Calculated properties

NbMoSe₄ (space group Cmm2) by DFT (LDA) (remark: doubtful: it includes the strain energy of another functional's geometry) -> formation enthalpy -0.79 eV/atom
BPH4 (space group P31) by r²SCAN+rVV10 -> formation enthalpy -0.16 eV/atom